PbSn2HgTe4 (Cmmm, #65) by r2SCAN => cell volume V (16 atoms) 509.3 Å³
ScGaN2 (Pmc21) by rev-vdW-DF2 => cell volume V 103.3 Å³, number of formula units Z 2
TiGe3O8 (P-4m2, #115) by r2SCAN+rVV10 => cell volume V 145.3 Å³, number of atoms in the cell 12
platinum diselenide (PtSe2) (C2/m, #12) by rev-vdW-DF2 => cell volume V (12 atoms) 267.9 Å³